formula  space group  case  method  remark  result
AgMg2GaS4  I-42m  -  r²SCAN  -  E_above_hull 12 meV per atom; cohesive energy (E_coh) 3.76 eV per atom; ρ_calc 3.33 g/cc
Tl2SnO3  Pnma  -  r2SCAN+SOC  -  σa/τ (undoped, 900 K) 0.0012 ×10¹⁸ per Ω m s; σbb/τ at zero doping and T = 900 K 0.0032 ×10¹⁸ per Ω m s; relaxation-time-normalized electrical conductivity of the undoped crystal parallel to the c axis at 900 K 0.0011 ×10¹⁸ per Ω m s
L12 VRh3  -  -  r²SCAN  -  DOS within ~0.4 eV of EF 0.671 states/eV per atom
GdPd  Cmcm  -  B3LYP  -  net magnetic moment μ 3.6 μB/atom
RaYbF5  C2/c  -  r²SCAN  One compound that might be among its lowest competing phases, Ra4Yb3F17 (structure by analogy, space group P1, with 48 atoms in its primitive cell), went uncalculated, so the energy above the hull may be too low  E_above_hull 10 meV per atom
wurtzite zinc oxide  -  tin–tin defect pair (Sn(Zn)–Sn(Zn))  HSE  Sn_Zn–Sn_Zn(+4) may not be converged  defect magnetic moment μ in the q = +4 state 0 μ_B
La3Ir2Sn4  C2/m  -  r²SCAN  -  real part of the relative permittivity at 633 nm 3.2; ε″(633 nm) 16
monoclinic zirconia  -  magnesium–scandium defect pair (Mg(Zr)–Sc(Zr))  r²SCAN  -  complex binding energy (positive = bound) for Mg(Zr) (q = 0) + Sc(Zr) (q = -1) -> (Mg(Zr)-Sc(Zr)) (q = -1) 0.24 eV; complex binding energy (positive = bound) for Mg(Zr) (q = -2) + Sc(Zr) (q = -1) -> (Mg(Zr)-Sc(Zr)) (q = -3) -0.30 eV
PdPtNi2GeSi  P4mm  -2.4% [110] uniaxial strain  GGA-PBEsol  -  theoretical electronic band gap 0.0 eV
gallium selenide  -  two-dimensional crystal, bilayer, 180° twist, Se on top of Se  rev-vdW-DF2  -  interlayer binding energy Eb of the two sheets 0.152 J m⁻²
Sr3Pd2As4  C2/m  -  r²SCAN  -  electron occupation of the 4d subshell per palladium atom 9.4; occupied Pd 4d band center relative to the Fermi level -2.92 eV; electron occupation of the 4s subshell per arsenic atom 1.7; occupied As 4s band center relative to the Fermi level -11.01 eV; electron occupation of the 4p subshell per arsenic atom 4.0; occupied As 4p band center relative to the Fermi level -3.00 eV
Cd2Zn2(SH)S3Br  P21/m  -  the Wannier-Mott model (on r2SCAN's masses and permittivity)  by the Wannier-Mott model  theoretical Eb of the optical-gap exciton 0.11 eV
CrNb3Te6  P6322  -  HSE  -  theoretical electronic band gap 0.0 eV
crystalline Ta on amorphous HfSiO4 with 7 O/nm² between them  -  -  r2SCAN with HSE06 band edges  a learned potential made the glass; doubtful  hole Schottky barrier 4.571 eV
ordered Mg0.75Hg0.25As4  C2  temperature: 300  Boltzmann equation in r2SCAN  -  average lattice thermal conductivity at 300 K from the Boltzmann transport equation with r2SCAN 0.83 W/m·K; worst-direction phonon thermal conductivity kph at 300 K (Boltzmann transport, r2SCAN) 0.56 W/m·K; highest-to-lowest directional ratio of lattice thermal conductivity κl at 300 K obtained by solving the BTE with r2SCAN force constants 1.74; ⟨Γ/ω⟩ (phonon BTE, r2SCAN, 300 K) 2.35 %; coherence fraction κC/(κP + κC) at 300 K from r2SCAN BTE calculations 21.14 %
YMgScSe4  Imma  (110) facet, outermost layer half a layer of Mg, subsurface Se, from the bulk band edges  HSE  -  valence band maximum below the vacuum level 6.0 eV
Ca2Ag3GaGe4  P-4m2  -  r²SCAN  -  plasma frequency ωp 4.58 eV; √⟨v_F²⟩ 8.07 ×10⁵ m/s; ρλ 20.1 ×10⁻¹⁶ Ω m²; ωp,min 1.73 eV; ωp,max 5.48 eV; ρλ product along the best axis 14.3 ×10⁻¹⁶ Ω m²
PtSiS  Pca21  temperature: 300 K  r²SCAN  -  median mean free path of heat carriers 200 nm; median phonon group velocity (heat-carrying modes) 2.8 km/s; thermal-conductivity-weighted median phonon lifetime 68 ps
Ag2PbSeTe2  Cmc21  -  r²SCAN  -  lowest Γ-point phonon frequency excluding acoustic modes (imaginary reported as negative) 17.10 1/cm
K2PaF6  P42/mnm  -  r²SCAN  -  E_above_hull 59 meV per atom; cohesive energy (E_coh) 5.15 eV per atom; ρ_calc 3.68 g/cc; formation energy with SOC -3.667 eV per atom
Fe5Zn3  Cmmm  -  r²SCAN  -  hyperbolic bandwidth 0.00 eV; average interband ε₂ between 800 and 2500 nm 36
α-alumina  R-3c  zinc–copper defect pair (Zn(Al)–Cu(i))  HSE  Zn_Al–Cu_i(+2) can rearrange into a lower defect; Zn_Al–Cu_i can rearrange into a lower defect  complex binding energy (positive = bound) for Zn(Al) (q = 0) + Cu(i) (q = +2) -> (Zn(Al)-Cu(i)) (q = +2) 1.31 eV
Cu4AlGa2BS8  C2  biaxial ε∥ = -1%, (001) plane  r²SCAN  -  strain energy 2.072 meV per atom; mean biaxial stress (tension positive) -1.802 GPa
NaHf2N3  Cmcm  -  r²SCAN  -  cohesive energy with SOC 6.14 eV per atom
BaRu2O6  P-31m  j: 0.9, double counting: following, kelvin: 600  r2SCAN+DMFT at 600 K with J = 0.9 eV  -  smaller of the magnetic-ion shares of the valence and conduction band edge states in DMFT, taken as 0 when no gap exists or a wide band sets it 48 %
C16H12NiO12  P-1  (1-11) facet, outermost layer H2O (out of H2O2), subsurface half a layer of H, O (out of H2O2) and H2O  r2SCAN+rVV10  -  vertical relaxation of surface hydrogen (negative towards the centre of the slab) -0.13 Å; vertical relaxation of surface oxygen (negative towards the centre of the slab) -0.11 Å
Sr3Pt4Si2  C2/m  (100) facet, outermost layer half a layer of Sr, subsurface Sr and PtSi  r²SCAN  -  E_surf 0.8 J m⁻²
MgRuIrO6  P-31c  temperature: 300 K  r²SCAN  metallic, and in good metals electrons carry most of the heat; the lattice part leaves out scattering by electrons, so may be too high  κ_lat (a axis) 20 W/m·K; b-direction phonon thermal conductivity kph 20 W/m·K; lattice thermal conductivity along the c axis 20 W/m·K
SrCaPtAu  F-43m  (110) facet, thickness t = 5.1 Å  GGA-PBEsol  -  E_surf 0.6 J m⁻²
Ta2Fe3Al  P63/mmc  -  r²SCAN  -  theoretical fundamental gap including spin–orbit effects 0.00 eV
Zr5CN4  Immm  neutral boron interstitial defect, relative to the pure elements, supercell of 30 atoms  HSE  doubtful: it includes the strain energy of another functional's geometry  defect formation enthalpy ΔHf 4.0 eV
Sr2AuO2I  R-3m  -  r2SCAN+D3(BJ)  -  lowest Γ-point phonon frequency excluding acoustic modes (imaginary reported as negative) 52.51 1/cm; mean electronic dielectric constant ε∞ 3.949; polarization-averaged long-wavelength refractive index 1.987; Δn (ne − no) 0.026